Calculated properties

| Formula | Space group | Method | Unit cell volume [Å³] | Number of formula units Z | Volume per atom [Å³] |
|---|---|---|---|---|---|
| IrB | Cmcm | PBEsol+D3(BJ)+SOC | 85.66 | 4 | 10.71 |